C6H2NF5 in Cc was studied in r²SCAN+rVV10, where its field gradient Vzz (N) equals -9.23 ×10²¹ V/m², its field gradient's asymmetry (N) equals 0.31, its quadrupole coupling size (N) equals 4.56 MHz and its highest NQR line (N) equals 3.77 MHz.